First-principles data

HSEsol+SOC run on monoclinic La6AsP3Se2 (space group C2) finished: unit-cell volume (24 atoms) = 656.3 Å³, volume per atom = 27.34 Å³
r2SCAN run on Ir2ZnAl8 (space group C2/m) finished: unit cell volume (22 atoms) = 337.3 Å³